1. tetragonal Ru3W (I4/mmm): r2SCAN wavelength (dip in reflectance) 450 nm, reflectance (dip in reflectance) 64 %
2. monoclinic P4Se3Y8 (C2/m): r2SCAN wavelength (dip in reflectance) 600 nm, reflectance (dip in reflectance) 18 %
3. monoclinic Pt2Sr2Zn3 (C2/m): r2SCAN wavelength (dip in reflectance) 420 nm, reflectance (dip in reflectance) 38 %
4. MgCuAs2 (Fmmm): r2SCAN wavelength (dip in reflectance) 590 nm, reflectance (dip in reflectance) 33 %
5. trigonal AuInTe (P3m1): r²SCAN+rVV10 wavelength (dip in reflectance) 560 nm, reflectance (dip in reflectance) 57 %
6. tetragonal ordered Mg0.5Zn0.5Ag3 (P4/mmm): r2SCAN wavelength (dip in reflectance) 410 nm, reflectance (dip in reflectance) 50 %
7. orthorhombic CuIn4PdSc2 (Amm2): r2SCAN wavelength (dip in reflectance) 460 nm, reflectance (dip in reflectance) 48 %
8. tetragonal RuV2W (P4/mmm): r2SCAN wavelength (dip in reflectance) 400 nm, reflectance (dip in reflectance) 57 %
9. tetragonal HfRu2Ta (P4/mmm): r2SCAN wavelength (dip in reflectance) 690 nm, reflectance (dip in reflectance) 42 %
10. cubic P4Th3Y (Pm-3m): r2SCAN wavelength (dip in reflectance) 730 nm, reflectance (dip in reflectance) 8 %
11. cubic LaPt4Sr (F-43m): r2SCAN wavelength (dip in reflectance) 480 nm, reflectance (dip in reflectance) 42 %
12. monoclinic AuLa2Pt (P2_1/m): r2SCAN wavelength (dip in reflectance) 480 nm, reflectance (dip in reflectance) 33 %
13. tetragonal In5PtZr (P4/mmm): r2SCAN wavelength (dip in reflectance) 610 nm, reflectance (dip in reflectance) 54 %
14. TaSe2 (P63mc): r²SCAN+rVV10 wavelength (dip in reflectance) 410 nm, reflectance (dip in reflectance) 20 %
15. orthorhombic Au5Ca6 (Immm): r2SCAN wavelength (dip in reflectance) 480 nm, reflectance (dip in reflectance) 31 %
16. tetragonal Al2CoFeIr2V2 (P-4m2): r2SCAN wavelength (dip in reflectance) 580 nm, reflectance (dip in reflectance) 48 %
17. Ca2La3Ni2 (C2/m): r2SCAN wavelength (dip in reflectance) 400 nm, reflectance (dip in reflectance) 46 %
18. tetragonal Ga2PdSc2 (P4/mbm): r2SCAN wavelength (dip in reflectance) 680 nm, reflectance (dip in reflectance) 48 %
19. Sc2Zr2Zn (I4/mmm): r2SCAN wavelength (dip in reflectance) 520 nm, reflectance (dip in reflectance) 44 %
20. La2Ag3ZnIn4 (P-4m2): r2SCAN wavelength (dip in reflectance) 500 nm, reflectance (dip in reflectance) 45 %
21. hexagonal Cu6La2Y (P6/mmm): r2SCAN wavelength (dip in reflectance) 490 nm, reflectance (dip in reflectance) 40 %
22. tetragonal AuRh2Y (P4/mmm): r2SCAN wavelength (dip in reflectance) 560 nm, reflectance (dip in reflectance) 47 %
23. rhombohedral Ca2S (R-3m): r²SCAN+rVV10 wavelength (dip in reflectance) 450 nm, reflectance (dip in reflectance) 4 %
24. Sr2Zn15Al2 (R-3m): r2SCAN wavelength (dip in reflectance) 740 nm, reflectance (dip in reflectance) 67 %